Calculated properties

## monoclinic ordered W$_{0.5}$Mo$_{0.5}$O$_3$ in P2$_1$, No. 4
PBEsol results
unit cell volume: 223.0 Å³
number of atoms in the cell: 16

## Ba2Pd4Sb2S in P-3m1
r2SCAN results
unit cell volume: 221.0 Å³
number of formula units Z: 1

## triclinic C$_8$H$_8$O$_2$S$_2$ in P$\bar{1}$, No. 2
rVV10 results
unit cell volume (Z = 1): 203.4 Å³

## cubic PtGeP in P2$_1$3, No. 198
r2SCAN results
unit cell volume: 205.2 Å³
number of formula units Z: 4

## orthorhombic TaV$_{15}$ in Cmmm, No. 65
PBEsol results
unit cell volume: 425.1 Å³
number of atoms in the cell: 32

## CaRhN in P4/mmm
HSE06 results
unit cell volume (Z = 1): 48.66 Å³

## trigonal Ge$_2$TaSe$_4$ in P$\bar{3}$m1, No. 164
r2SCAN+rVV10 results
unit cell volume: 1604 Å³
number of formula units Z: 10
volume per atom: 22.92 Å³

## rhombohedral ZrCaSc$_2$O$_6$ in R3, No. 146
rigid-ion Morse (force field) results
unit cell volume (hexagonal axes): 378.9 Å³
number of formula units Z: 3